DFT results

r²SCAN gives the (010) facet of orthorhombic HfZr2N (hafnium zirconium nitride) in Cmc2_1, no. 36 a work function of 3.39 eV. TM gives a (10-10) film of YbZnPb (about 8 Å thick) a work function of 4.18 eV. r²SCAN predicts that the (11-23) facet of rhombohedral intermetallic TiTaRe2 in R-3m, no. 166 has a work function of 4.25 eV. r²SCAN gives the (111) facet of B2 ScIr a work function of 3.79 eV. r²SCAN predicts that the (0001) facet of rhombohedral intermetallic CoNi4 in R-3m, no. 166 (outermost layer Ni, subsurface Ni and Co) has a work function of 4.93 eV. r²SCAN predicts that the (111) facet of cubic intermetallic Mg3Ta2Al18 in Fd-3m, no. 227 (outermost layer 6 Al, subsurface 3 Al) has a work function of 4.17 eV. HISS+SOC gives a (001) slab of ordered Sc0.6Ga0.4N (about 8 Å thick ({110} on the underlying cubic axes), with Sb for the outermost N) (remark: doubtful: this k-mesh is coarse for a metal) a work function of 4.82 eV. HSE predicts that a (100) slab of intermetallic CaPd2InGa (about 9 Å thick (on the ordered crystal's own axes), with Sn for the outermost Ga) has a work function of 3.99 eV.